Calculated properties

When the mercury nickel plutonium oxide HgNiPuO$_6$ in C2/c is calculated with r2SCAN+U, the ΔE$_f$ is -1.4 eV atom⁻¹.

We ran GGA-PBEsol on MgZnSeS in I41md and found that its ΔE$_f$ is -0.9 eV atom⁻¹.

We ran DFT-LDA on Mo$_4$S$_3$SeTe$_4$ in P3m1 (remark: doubtful: it includes the strain energy of another functional's geometry) and found that its ΔE$_f$ is -0.6 eV atom⁻¹.

When the copper aluminum gallium sulfide Cu$_2$AlGaS$_4$ in I-4 is calculated with DFT-LDA (remark: doubtful: it includes the strain energy of another functional's geometry), the ΔE$_f$ is -0.8 eV atom⁻¹.

We ran HSE on Zn$_4$AsS$_2$Cl in I-4 and found that its ΔE$_f$ is -0.8 eV atom⁻¹.

We ran r²SCAN on Co5NiPt4 in Pmmm and found that its ΔE$_f$ is -0.1 eV atom⁻¹.

When BaAu3Ga in I4mm is calculated with r²SCAN, the ΔE$_f$ is -0.6 eV atom⁻¹.

We ran SOGGA11 on Sr2CuNi3P4 in P-4m2 (remark: doubtful: it includes the strain energy of another functional's geometry) and found that its ΔE$_f$ is -0.7 eV atom⁻¹.

We ran LDA+SOC on Y2PtPd in Fm-3m (remark: doubtful: it includes the strain energy of another functional's geometry) and found that its ΔE$_f$ is -1.0 eV atom⁻¹.

When cobalt(II) fluorosulfate (CoS$_2$O$_6$F$_2$) in P-3 is calculated with r2SCAN+U+rVV10, the ΔE$_f$ is -1.6 eV atom⁻¹.

We ran r²SCAN on SrCoZr2N4 in Cmcm and found that its ΔE$_f$ is -1.4 eV atom⁻¹.

We ran GGA-PBEsol on B2NP in P-4m2 and found that its ΔE$_f$ is -0.4 eV atom⁻¹.

We ran r2SCAN+rVV10 on the iridium indium antimonide IrIn$_{16}$Sb$_{16}$ in I-43m and found that its ΔE$_f$ is -0.1 eV atom⁻¹.

When C15 Laves phase CeIr$_2$ is calculated with AM05, the ΔE$_f$ is -0.7 eV atom⁻¹.

We ran r²SCAN on the strontium chromium sulfide SrCr$_5$S$_8$ in Cm and found that its ΔE$_f$ is -1.2 eV atom⁻¹.

We ran r2SCAN+rVV10 on In$_5$ICl$_4$ in C2/m and found that its ΔE$_f$ is -0.9 eV atom⁻¹.